When Cs2NaMnF6 (cesium sodium manganese fluoride) in I4/mmm, #139 (evaluated at temperature T = 300 K) is calculated with r2SCAN+U, the cutoff frequency for 50% of the phonon heat transport in 100 nm grains is 44 cm^-1 and the cutoff frequency for 90% of the phonon heat transport in 100 nm grains is 236 cm^-1.
We ran DFT (r2SCAN) on the Ti-Fe-Co-Al compound TiFeCoAl in F-43m, #216 (evaluated at temperature T = 300 K) and found that its cutoff frequency for 50% of the phonon heat transport in 100 nm grains is 202 cm^-1 and its cutoff frequency for 90% of the phonon heat transport in 100 nm grains is 287 cm^-1.
When CuScSnS4 (copper scandium tin sulfide) in Imma, #74 (evaluated at temperature T = 300 K) is calculated with DFT (r2SCAN), the cutoff frequency for 50% of the phonon heat transport in 100 nm grains is 54 cm^-1 and the cutoff frequency for 90% of the phonon heat transport in 100 nm grains is 167 cm^-1.
We ran r2SCAN+rVV10 on SrCa4Te5 in I4/mmm (at 600 K) and found that its cutoff frequency for 50% of the phonon heat transport in 100 nm grains is 61 cm^-1 and its cutoff frequency for 90% of the phonon heat transport in 100 nm grains is 100 cm^-1.